Be4BiP6SbSn4 (#1) was studied in DFT (PBEsol) (remark: doubtful: it relaxed to a cell whose proportions differ from the given one's by over 8%), where its cell volume V (Z = 1) equals 344.5 Å³.
Within r2SCAN+U, Co6O17P4 (#2) is found to have a cell volume of 318.1 Å³, a number of formula units Z of 1 and a volume per atom of 11.78 Å³.
Within PET-OMat-S (machine-learned potential), CaCdZn2O4 (Amm2) is found to have a volume of the conventional unit cell of 247.3 Å³ and a number of atoms in the cell of 16.
Within PET-OMat-S (machine-learned potential), tantalum trialuminide (TaAl3) (#123) is found to have a unit cell volume (4 atoms) of 67.05 Å³.
PbHg2SeTe2 (I4/mmm) was studied in DFT-LDA, where its unit-cell volume equals 321.5 Å³, its number of formula units Z equals 2 and its volume per atom equals 26.79 Å³.
Within r2SCAN+D3(BJ), Li2H8AsPC2O6 (#4) is found to have a unit-cell volume of 400.6 Å³ and a number of atoms in the cell of 40.
Within DFT (r2SCAN), ST12 elemental silicon is found to have a conventional cell volume of 220.0 Å³ and a number of atoms in the cell of 12.
Al5AuSi4 (#63) was studied in DFT (r2SCAN), where its unit cell volume (Z = 4) equals 746.0 Å³.
strontium disulfide (SrS2) (#140) was studied in r2SCAN+rVV10, where its volume of the unit cell equals 283.9 Å³ and its number of formula units Z equals 4.
Within PET-OMAD-S (machine-learned potential), Al3In4P6Sb (#8) is found to have a volume of the unit cell of 677.5 Å³, a number of formula units Z of 2 and a volume per atom of 24.20 Å³.
Within PET-OMat-S (machine-learned potential), AgAuCa2Co2Ge4 (#21) (remark: not the ground state) is found to have a unit cell volume of 376.1 Å³ and a number of atoms in the cell of 20.
Within DFT (PBE), thallium monotelluride (TlTe) (#140) is found to have a volume of the conventional unit cell (16 atoms) of 557.8 Å³.
Within TM, Mo4ZnGeC2 (P-6m2) is found to have a volume of the unit cell (Z = 1) of 104.7 Å³ and a volume per atom of 13.09 Å³.
Within r2SCAN+rVV10, Cu4AuPO4 (P-1) is found to have a cell volume V of 940.0 Å³ and a number of atoms in the cell of 80.
Within hybrid DFT (HSE06), AsAuO4 (#82) is found to have a conventional cell volume of 166.8 Å³ and a number of atoms in the cell of 12.
Within DFT-LDA, Ga3SeTe2 (#12) is found to have a cell volume V of 664.1 Å³ and a number of atoms in the cell of 24.
In3PAsSb (P3m1) was studied in DFT (PBE), where its unit cell volume equals 182.8 Å³ and its number of formula units Z equals 1.
Within DFT (r2SCAN), BeCdO2 (Pmn21) is found to have a volume of the conventional unit cell of 81.78 Å³ and a number of atoms in the cell of 8.
K2Sb3 (Fmmm) was studied in r2SCAN+rVV10, where its unit cell volume (Z = 8) equals 1502 Å³ and its volume per atom equals 37.56 Å³.
STaTe (#216) was studied in DFT (PBEsol), where its unit cell volume equals 1138 Å³ and its number of formula units Z equals 16.
Within hybrid DFT (HSE06), As4AuZr2 (#115) is found to have a unit cell volume of 135.8 Å³ and a number of formula units Z of 1.
Within DFT (PBEsol), LuCr2Si2 (I4/mmm) is found to have a conventional cell volume (Z = 2) of 151.4 Å³.
La2IrSi3 (Fmmm) was studied in DFT (r2SCAN), where its cell volume V (48 atoms) equals 1047 Å³.
BiGdO2Th (#107) was studied in DFT (r2SCAN), where its volume of the unit cell (10 atoms) equals 207.0 Å³.
Co3Nb2NiSi6 (#160) was studied in MACE-MPA-0 (machine-learned potential), where its cell volume V (hexagonal axes) equals 512.1 Å³, its number of atoms in the cell equals 36 and its volume per atom equals 14.22 Å³.
Within mBEEF, MnIr3Al2 (P-3m1) is found to have a volume of the unit cell of 79.24 Å³ and a number of formula units Z of 1.
O6Sr2TiZr (#87) was studied in DFT (r2SCAN), where its volume of the unit cell equals 258.0 Å³, its number of formula units Z equals 2 and its volume per atom equals 12.90 Å³.
Within rev-vdW-DF2, SeTe2 (#160) is found to have a unit-cell volume (hexagonal axes, 9 atoms) of 275.7 Å³.
lead orthogermanate (Pb2GeO4) (#139) was studied in MACE-MPA-0 (machine-learned potential), where its volume of the unit cell equals 199.9 Å³ and its number of atoms in the cell equals 14.
S4Se2SnTa2 (#156) was studied in rev-vdW-DF2, where its volume of the conventional unit cell equals 193.7 Å³, its number of formula units Z equals 1 and its volume per atom equals 21.53 Å³.
Within PET-MAD-S 1.6 (machine-learned potential), strontium titanium oxide (SrTiO3) (#194) is found to have a unit cell volume (Z = 6) of 369.5 Å³ and a volume per atom of 12.32 Å³.
Within PET-MAD-S 1.6 (machine-learned potential), IrTa2 (#139) is found to have a unit cell volume of 99.98 Å³ and a number of formula units Z of 2.